- ordered In₀.₅Al₀.₅N (R3̄m, no. 166), applied [11̄00]–[0001] shear of +2.25%: LDA electron effective mass 0.32 electron masses